DFT results

Task: estimate the r2SCAN meta-GGA result for Y3RuGa3Ge2 (P-62m).
Answer: elastic stiffness constant C11 146 GPa, elastic stiffness constant C12 46.0 GPa, elastic stiffness constant C13 68.8 GPa, elastic stiffness constant C33 196 GPa and elastic stiffness constant C44 82.7 GPa

Q: What does r2SCAN meta-GGA give for BaS3O9 (P21)?
A: The elastic stiffness constant C11 is 46.5 GPa, the elastic stiffness constant C12 is 16.5 GPa, the elastic stiffness constant C13 is 23.0 GPa, the elastic stiffness constant C22 is 48.4 GPa, the elastic stiffness constant C23 is 16.5 GPa and the elastic stiffness constant C33 is 39.5 GPa.

Q: What does r2SCAN+rVV10 give for C12H11N3O5 (P21)?
A: The elastic stiffness constant C44 is 6.3 GPa, the elastic stiffness constant C55 is 10.0 GPa, the elastic stiffness constant C66 is 16.9 GPa, the elastic stiffness constant C15 is -8.5 GPa, the elastic stiffness constant C25 is 0.1 GPa and the elastic stiffness constant C35 is -7.0 GPa.

Task: estimate the r2SCAN+U result for V3Si2O8 (Pc).
Answer: elastic stiffness constant C44 93.1 GPa, elastic stiffness constant C55 92.3 GPa, elastic stiffness constant C66 100 GPa, elastic stiffness constant C15 -1.0 GPa, elastic stiffness constant C25 2.8 GPa and elastic stiffness constant C35 17.1 GPa